Simulation summary

Ti2CrFe (No. 225) / MACE-MPA-0 (machine-learned potential) / cell volume V (Z = 4) 212.1 Å³